ScPt3(100)/Y2S3(10-1) Schottky contact by r2SCAN+rVV10 with HSE06 band edges (remark: this method failed a lab check: a barrier's change between two metals on one substrate) => n-SBH 0.0833 eV, p-SBH 2.26 eV
TaRu(110)/Te3SeO8(001) Schottky contact by r2SCAN+rVV10 with HSE06 band edges (remark: this method failed a lab check: a barrier's change between two metals on one substrate) => n-SBH 1.68 eV, p-SBH 2.23 eV
TiSi2(010) [Cmcm]/Cs2S(100) Schottky contact by r2SCAN+rVV10 with HSE06 band edges (remark: this method failed a lab check: a barrier's change between two metals on one substrate) => n-SBH 2.76 eV, p-SBH 0.45 eV
Hf2Au/AlGaN2(10-10) Schottky contact by r2SCAN with HSE06 band edges (remark: this method failed its lab check) => n-SBH 1.51 eV, p-SBH 2.68 eV
Au(111)/Sr2GeSe4(100) Schottky contact by r2SCAN+rVV10 with HSE06 band edges (remark: this method failed a lab check: a barrier's change between two metals on one substrate) => n-SBH 1.13 eV, p-SBH 1.50 eV
Cu2Sb/AlGaN2(000-1) Schottky contact by r2SCAN with HSE06 band edges (remark: this method failed its lab check) => n-SBH 2.41 eV, p-SBH 1.77 eV
In(101)–Si2N2O(010) interface by r2SCAN+rVV10 with HSE06 band edges => n-SBH 4.26 eV
NbRh3/SiGe(100) Schottky contact by r2SCAN with HSE06 band edges (remark: this method failed its lab check) => n-SBH 0.73 eV, p-SBH 0.30 eV